γ-TiCu / HSE06 / lowest optical phonon frequency at Γ (imaginary shown as negative) 183.4 1/cm
Pa (I4/mmm) / r2SCAN / G 47 GPa / E 121 GPa
a-Si0.36N0.29H0.35 (ρ = 2.274 g/cm³) / r2SCAN+rVV10 (remark: a learned potential made the glass) / p 3.0 GPa
CoFePdNi (P2/m) / r2SCAN (remark: doubtful: the cell isn't fully relaxed) / ΔE_f -0.03 eV per atom
ZrB12 (Fm-3m) / r2SCAN / λ_ep 0.70 / Σλ_ν/λ for the three lowest phonon branches (ν = 1–3) 66 % / SC transition temperature (Tc) 5.2 K / superconducting critical temperature T_c (anisotropic calculation) 5.2 K / McMillan T_c 6.3 K / Allen-Dynes superconducting critical temperature 6.5 K; vs observed: superconducting temperature 6 K (UB12 type, single crystal)
SrMg9Au2 (I41/amd) / r2SCAN / first-neighbor distance r(Mg–Au) 2.85 Å / shortest Mg–Mg bond length 2.94 Å / first-neighbor distance r(Sr–Mg) 3.71 Å
NaCoNbSe3 (P21/m) / r2SCAN / principal component of the electric field gradient at the sodium site 0.60 ×10²¹ V/m² / η of the EFG at Na 0.31 / Na quadrupolar coupling constant C_Q (absolute value) 1.51 MHz / frequency of the uppermost Na NQR line 0.769 MHz / principal component of the electric field gradient at the cobalt site 5.46 ×10²¹ V/m² / η of the EFG at Co 0.78
Mg2LaSmCu4 (P-6m2), 1/1 SL / SevenNet-0 (machine-learned potential) / Debye temperature Θ_D from the average sound velocity 241.3 K
LaMo6Se4S4 (P1), (010) surface, ending in half a plane of La over S / r2SCAN / E_vac − E_F 4.51 eV
CaSc3Pd4 (P4/mmm) / r2SCAN / Ca 3d contribution to N(E_F) in states per eV per Ca atom 0.46 / Sc 3d contribution to N(E_F) in states per eV per Sc atom 0.66 / Pd 4d contribution to N(E_F) in states per eV per Pd atom 0.14
Ba4Cu3Au (Pmm2) / r2SCAN / shortest Cu–Cu bond length 2.53 Å / first-neighbor distance r(Cu–Au) 2.69 Å / first-neighbor distance r(Ba–Cu) 3.23 Å / first-neighbor distance r(Ba–Au) 3.37 Å
Y2Zr4In3N3 (C2/c) / r2SCAN / volume per atom 18.6 Å³ per atom
Cu2CdSnSeS3 (Cm), 300 K / r2SCAN / κ_ph 5.3 W/m-K / phonon thermal conductivity of the isotopically pure crystal 5.4 W/m-K / lattice thermal conductivity at a crystallite size of 100 nm 2.3 W/m-K / thermal diffusivity of the lattice 3.0 mm²/s / isochoric heat capacity per unit volume 1.75 MJ/(m³ K) / heat-capacity-weighted anharmonic phonon linewidth as a percentage of frequency 3.2
LaPd2CuGa2 (Cmmm) / r2SCAN / elastic constant C44 47.2 GPa / elastic constant C55 51.2 GPa / elastic constant C66 31.2 GPa
BaAu2SnSeS3 (P1) / HSE06 + SOC / undoped conductivity σ divided by scattering time τ at 900 K 0.00056 ×10¹⁸ per Ω m s
CdCN2 (R-3m) / r2SCAN / energy above the hull (EAH) 0.0 meV/atom / E_coh 4.59 eV per atom / volumetric mass density 4.79 g/cm^3
ordered AuInSe1.5S0.5 (Pm) / r2SCAN+D3(BJ) / volume per atom 26.3 Å³ per atom
Rb2UTe4 (I4/mmm) / r2SCAN+rVV10 / principal component of the electric field gradient at the rubidium site -0.87 ×10²¹ V/m² / η of the EFG at Rb 0.00 / Rb quadrupolar coupling constant C_Q (absolute value) 2.81 MHz / frequency of the uppermost Rb NQR line 1.41 MHz
Ba2Pd2Pt (Immm) / r2SCAN / absorption cross section per particle volume (C_abs/V) for a small sphere immersed in water, 400 to 700 nm 14 μm²/μm³ / absorption cross section per particle volume (C_abs/V) for a small sphere immersed in water, 700 to 1350 nm 5.6 μm²/μm³
Mg3Sc3Rh2 (P-62m), point defect Hf_Sc, 1/9 substitution / HSE06 / ΔE_sub 0.27 eV
Eu3UO7 (P-1) / r2SCAN / DOS(E_F) (with SOC) 0.97 per eV per atom
Y3BiO7 (P-1), Y on Bi's site, site 1b at 0 0 0.5 / r2SCAN with HSE06 band edges (remark: further charges may be stable) / no-phonon line energy for electron trapping by the defect in charge state -1 1.98 eV / reorganisation energy λ for electron capture by a centre of charge -1 1.22 eV / mean energy of the phonons coupled to electron capture by a center of charge -1 44 meV / lower bound on the HR factor for electron capture at charge -1 27.9 / classical barrier for electron capture by multiphonon emission at a center of charge -1 0.12 eV / peak photon energy emitted if electron capture by the -1 charge state is radiative 0.75 eV
MgScTi2N (P4/mmm) / r2SCAN+SOC / ΔE_f -0.81 eV per atom
Rh2PdSi (Pnma), (001) surface / r2SCAN / specific surface energy 2.12 J m-2